Calculated properties

Task: estimate the r2SCAN result for Ca2MgSr6 (No. 136).
Answer: density of states at the Fermi energy 1.16 per eV per atom

Task: estimate the r2SCAN result for AsMnNdO (No. 129).
Answer: mean Mn spin magnetic moment including the spin polarization it induces 4.3 μ_B

Q: What does r2SCAN+rVV10 give for Se4Ta2Te2V (No. 156)?
A: The N(EF) with SOC is 0.37 per eV per atom.

Task: estimate the HSE06 result for AsBiNiO5 (No. 2).
Answer: phonon mean-free-path at a normalised accumulated thermal conductivity of 0.5 at 300 K (Peierls–Boltzmann equation, HSE06) 47.6 nm, proportion of heat-carrying phonon scattering due to 4-phonon interactions at 300 K (Peierls-Boltzmann equation, HSE06 hybrid functional) 5.9 % and relative increase in HSE06 κph at T = 300 K with all elements monoisotopic 0.17 %

Task: estimate the r2SCAN result for MnNa2NpS4 (No. 10).
Answer: b-axis electron effective mass 2.3 m_0, effective mass of electrons along the crystallographic a axis 8.5 m_0 and effective electron mass along c* 43 m_0

Task: estimate the r2SCAN+rVV10 result for Ca3Cu2 (No. 36).
Answer: bulk modulus K 30 GPa

Q: What does r2SCAN give for CoSi2Ta2 (No. 12)?
A: The E_f is -0.60 eV per atom.

Q: What does PBEsol give for Rh2FeSn (I4/mmm)?
A: The volume is 14.6 Å³/atom.

Q: What does r2SCAN+rVV10 give for As3Ga (No. 160)?
A: The volume is 23.5 Å³/atom.

Q: What does r2SCAN+U give for CuCr3O8 (C2/m) (at 300 K)?
A: The lattice thermal conductivity along the a axis within a single 100 nm grain is 3.0 W/mK, the lattice contribution to the thermal conductivity along b within one grain of size 100 nm is 4.1 W/mK and the κL along c in a single 100 nm grain is 1.9 W/mK.

Q: What does TASK give for Br3Se (No. 8) (remark: doubtful)?
A: The average electron effective mass is 1.92 m_0.

Task: estimate the r2SCAN+rVV10 result for Ag2BaSb2Sn (No. 164).
Answer: real part of the dielectric function at 633 nm 2.9 and imaginary permittivity ε″ at 633 nm 30